DFT results

Task: estimate the HLE16 result for Rb2KAg3Sb2 (space group R-3m) (remark: doubtful).
Answer: effective mass of electrons 0.30 m0

Q: What does r2SCAN give for IrKO$_{6}$Rb$_{2}$ (space group Fm$\bar{3}$m)?
A: The effective mass of electrons is 1.40 m0.

Q: What does r2SCAN give for popovite (As$_{2}$Cu$_{5}$O$_{10}$)?
A: The effective mass of electrons is 3.20 m0.

Q: What does r2SCAN give for K2Al2SeS3 (space group P1)?
A: The effective mass of electrons is 0.37 m0.

Task: estimate the r²SCAN+rVV10 result for Cl$_{4}$NaU (space group C2/m).
Answer: effective mass of electrons 1.50 m0

Task: estimate the PBEsol result for 2H-AgAlO$_{2}$ (strained +2.4% in shear between [11$\bar{2}$0] and [1$\bar{1}$00]).
Answer: effective mass of electrons 0.49 m0

Q: What does r²SCAN+U give for Al$_{2}$CeLaO$_{6}$ (space group P4/mmm)?
A: The effective mass of electrons is 19.00 m0.

Task: estimate the HSE06 with spin-orbit coupling where it matters, over all directions result for AgCd2GaSe4 (space group Cm).
Answer: effective mass of electrons 0.13 m0